crystal & space group & functional & result \\
\hline
tetragonal KGe & No. 142 & r2SCAN shifted to the HSE06 gap & static refractive index n(0) 2.90; ion-clamped dielectric constant 8.41; refractive index n (λ = 589 nm) 4.06; birefringence Δn at long wavelengths 0.001; birefringence at 589 nm 0.158; photon energy hν at the 1 per micron onset of direct absorption 1.77 eV \\
PoS & P1 & r2SCAN+rVV10 shifted to the HSE06 gap & static refractive index n(0) 4.15; ion-clamped dielectric constant 17.2; refractive index n (λ = 589 nm) 5.65; birefringence Δn at long wavelengths 0.883; birefringence at 589 nm 1.668; photon energy hν at the 1 per micron onset of direct absorption 1.55 eV \\
trigonal SrGeSeO$_6$ & No. 149 & r2SCAN shifted to the HSE06 gap & static refractive index n(0) 1.80; ion-clamped dielectric constant 3.25; refractive index n (λ = 589 nm) 1.83; birefringence Δn at long wavelengths 0.040; birefringence at 589 nm 0.044; V-number 49 \\
triclinic K$_4$WO$_5$ & No. 2 & r2SCAN shifted to the HSE06 gap & static refractive index n(0) 1.75; ion-clamped dielectric constant 3.05; refractive index n (λ = 589 nm) 1.78; birefringence Δn at long wavelengths 0.060; birefringence at 589 nm 0.070; V-number 32 \\
MgZnBr4 & C2/m & r2SCAN+rVV10 shifted to the HSE06 gap & static refractive index n(0) 1.93; ion-clamped dielectric constant 3.74; refractive index n (λ = 589 nm) 1.98; birefringence Δn at long wavelengths 0.039; birefringence at 589 nm 0.043; V-number 32 \\
tetragonal K$_5$LiO$_2$S & No. 123 & r2SCAN+rVV10 shifted to the HSE06 gap & static refractive index n(0) 1.68; ion-clamped dielectric constant 2.82; refractive index n (λ = 589 nm) 1.75; birefringence Δn at long wavelengths 0.011; birefringence at 589 nm 0.016; photon energy hν at the 1 per micron onset of direct absorption 2.81 eV \\
triclinic AsSO$_5$ & No. 2 & r2SCAN shifted to the HSE06 gap & static refractive index n(0) 1.97; ion-clamped dielectric constant 3.86; refractive index n (λ = 589 nm) 2.05; birefringence Δn at long wavelengths 0.267; birefringence at 589 nm 0.366; V-number 13 \\
triclinic C$_{16}$H$_{12}$ClFO$_2$S & No. 2 & r2SCAN+rVV10 shifted to the HSE06 gap & static refractive index n(0) 1.90; ion-clamped dielectric constant 3.60; refractive index n (λ = 589 nm) 1.99; birefringence Δn at long wavelengths 0.568; birefringence at 589 nm 0.724; V-number 11 \\
orthorhombic NaCaNbO$_4$ & No. 63 & r2SCAN shifted to the HSE06 gap & static refractive index n(0) 1.80; ion-clamped dielectric constant 3.24; refractive index n (λ = 589 nm) 1.83; birefringence Δn at long wavelengths 0.055; birefringence at 589 nm 0.058; V-number 39 \\
tetragonal CsRbYb$_2$Bi$_2$ & No. 99 & r2SCAN+rVV10 shifted to the HSE06 gap & static refractive index n(0) 2.65; ion-clamped dielectric constant 7.02; refractive index n (λ = 589 nm) 2.74; birefringence Δn at long wavelengths 0.095; birefringence at 589 nm 0.061; photon energy hν at the 1 per micron onset of direct absorption 1.44 eV \\
orthorhombic LiHoZrS$_4$ & No. 74 & r2SCAN shifted to the HSE06 gap & static refractive index n(0) 2.46; ion-clamped dielectric constant 6.03; refractive index n (λ = 589 nm) 2.73; birefringence Δn at long wavelengths 0.123; birefringence at 589 nm 0.268; photon energy hν at the 1 per micron onset of direct absorption 2.25 eV \\
orthorhombic CdH$_2$SeBr$_2$ & No. 36 & r2SCAN+rVV10 shifted to the HSE06 gap & static refractive index n(0) 1.96; ion-clamped dielectric constant 3.86; refractive index n (λ = 589 nm) 2.02; birefringence Δn at long wavelengths 0.089; birefringence at 589 nm 0.095; V-number 23 \\
monoclinic RbSrTaO$_4$ & No. 11 & r2SCAN shifted to the HSE06 gap & static refractive index n(0) 1.67; ion-clamped dielectric constant 2.79; refractive index n (λ = 589 nm) 1.69; birefringence Δn at long wavelengths 0.064; birefringence at 589 nm 0.068; V-number 46 \\
Ba4Cu2Sc2O9 & Fmmm & r2SCAN shifted to the HSE06 gap & static refractive index n(0) 2.21; ion-clamped dielectric constant 4.90; refractive index n (λ = 589 nm) 2.52; birefringence Δn at long wavelengths 0.560; birefringence at 589 nm 1.078; photon energy hν at the 1 per micron onset of direct absorption 2.44 eV \\
monoclinic C$_{15}$H$_{10}$F$_5$NO & No. 9 & r2SCAN+rVV10 shifted to the HSE06 gap & static refractive index n(0) 1.71; ion-clamped dielectric constant 2.93; refractive index n (λ = 589 nm) 1.75; birefringence Δn at long wavelengths 0.222; birefringence at 589 nm 0.251; V-number 24 \\
KFeSiO4 & P63 & r2SCAN+U shifted to the HSE06 gap & static refractive index n(0) 1.65; ion-clamped dielectric constant 2.73; refractive index n (λ = 589 nm) 1.68; birefringence Δn at long wavelengths 0.004; birefringence at 589 nm 0.009; V-number 29 \\
triclinic Mn$_3$(P$_2$O$_7$)$_2$ & No. 1 & r2SCAN+U shifted to the HSE06 gap & static refractive index n(0) 1.85; ion-clamped dielectric constant 3.41; refractive index n (λ = 589 nm) 1.78; birefringence Δn at long wavelengths 0.448; birefringence at 589 nm 0.711; photon energy hν at the 1 per micron onset of direct absorption 1.47 eV \\
monoclinic CsAsSe$_3$ & No. 4 & r2SCAN+rVV10 shifted to the HSE06 gap & static refractive index n(0) 2.49; ion-clamped dielectric constant 6.19; refractive index n (λ = 589 nm) 3.03; birefringence Δn at long wavelengths 0.330; birefringence at 589 nm 0.788; photon energy hν at the 1 per micron onset of direct absorption 2.09 eV \\